Simulation summary

BLYP run on Sr2Ti2P2OF2 [I4/mmm] finished: unit cell volume = 325.1 Å³, number of atoms in the cell = 18, volume per atom = 18.06 Å³
DFT-HSE06 run on CsTaF6 (cesium hexafluorotantalate(V)) [R-3] finished: cell volume (hexagonal axes, Z = 3) = 483.6 Å³
DFT-r2SCAN run on indium gallium aluminum antimonide (InGa2AlSb4) [P-42m] finished: conventional cell volume = 244.4 Å³, number of formula units Z = 1
AM05 run on HfCrC [P3m1] finished: unit cell volume = 37.47 Å³, number of formula units Z = 1
DFT-HSE06 run on Ta-Hf-W compound Ta2HfW5 [P-4m2] finished: unit-cell volume = 134.6 Å³, number of formula units Z = 1
DFT-r2SCAN run on Ni-Cu compound NiCu [P-3m1] finished: cell volume V = 43.92 Å³, number of atoms in the cell = 4
r²SCAN+rVV10 run on Ga6Te5Se [P-62m] finished: cell volume (24 atoms) = 703.9 Å³, volume per atom = 29.33 Å³
DFT-PBEsol run on K2Cu2STe [Amm2] finished: cell volume V = 366.6 Å³, number of atoms in the cell = 12
r²SCAN+rVV10 run on sodium lithium iodide (Na2LiI5) [P-3m1] finished: volume of the unit cell (Z = 1) = 284.9 Å³
DFT-r2SCAN run on Fe-Ni-Zn compound FeNiZn2 [P4/mmm] finished: volume of the unit cell (4 atoms) = 48.47 Å³
DFT-PBEsol run on Mg2Ca2Se3S [Amm2] finished: cell volume = 388.3 Å³, number of formula units Z = 2
DFT-PBE run on La-Ni-Zn compound La3Ni4Zn4 [Immm] finished: unit cell volume = 414.3 Å³, number of atoms in the cell = 22
r²SCAN+rVV10 run on fcc iridium finished: volume of the unit cell = 56.90 Å³, number of atoms in the cell = 4
DFT-PBE run on MnS [P63/mmc] finished: cell volume V = 64.53 Å³, number of atoms in the cell = 4, volume per atom = 16.13 Å³
DFT-r2SCAN run on TiSe (titanium monoselenide) [Pnma] finished: unit cell volume = 140.6 Å³, number of formula units Z = 4
mBEEF run on Sn2Ir3Ti3Li3Si [Imm2] finished: unit cell volume (Z = 2) = 344.3 Å³, volume per atom = 14.34 Å³
DFT-r2SCAN run on Zr-Co-Ni-Al compound ZrCoNiAl [F-43m] finished: volume of the conventional unit cell (16 atoms) = 227.4 Å³
DFT (LDA) run on GeSnS3Te [P3m1] finished: volume of the unit cell (6 atoms) = 129.4 Å³
r²SCAN+D4 run on RhBi2 [P-1] finished: unit cell volume (Z = 4) = 306.7 Å³
DFT-HSE06 run on FeSr2O3H [Immm] finished: unit cell volume (14 atoms) = 184.5 Å³
vdW-DF3-opt2 run on NbTa2Se2S4 [Cm] finished: cell volume = 362.2 Å³, number of atoms in the cell = 18, volume per atom = 20.12 Å³
HISS run on Li2GeSe3 [Cc] finished: conventional cell volume (Z = 4) = 563.5 Å³
MACE-MPA-0 (machine-learned potential) run on Ba-Ag-Ni-Al compound BaAgNiAl5 [C2/c] finished: volume of the unit cell = 628.9 Å³, number of formula units Z = 4
DFT-r2SCAN run on Pt2ZnAl [P4/mmm] finished: unit cell volume = 56.88 Å³, number of formula units Z = 1
DFT-PBEsol run on Mg2Hg3S4Se [Imm2] finished: unit cell volume = 399.8 Å³, number of formula units Z = 2, volume per atom = 19.99 Å³
MACE-MPA-0 (machine-learned potential) run on CsCl-type FeCo finished: unit cell volume = 23.32 Å³, number of formula units Z = 1
DFT-r2SCAN run on silver cadmium indium selenide (AgCd2InSe4) [Cm] finished: unit-cell volume = 456.2 Å³, number of formula units Z = 2, volume per atom = 28.51 Å³
DFT-PBEsol run on hafnium titanium nitride (HfTi2N3) [I4/mmm] finished: cell volume V = 121.4 Å³, number of atoms in the cell = 12, volume per atom = 10.12 Å³
DFT-r2SCAN run on La-Pt-In-Pb compound La2Pt4InPb3 [P-4m2] finished: conventional cell volume (10 atoms) = 241.1 Å³, volume per atom = 24.11 Å³
rVV10 run on Ge2Cu3ZnO6 [P4mm] finished: cell volume V (12 atoms) = 166.2 Å³, volume per atom = 13.85 Å³
DFT-r2SCAN run on Zr4Ir2N [Fd-3m] finished: unit-cell volume (112 atoms) = 1917 Å³, volume per atom = 17.12 Å³
DFT-PBE run on Mg-Ru compound MgRu [Pm-3m] finished: unit cell volume = 30.70 Å³, number of formula units Z = 1